Calculated properties

Calculations on Cd8NaPd4 [I4/mmm] with r2SCAN meta-GGA yield an energy given off on taking up solid Mg of 0.57 eV per Mg atom and a mass that the first step takes up as Mg of 2.2 %.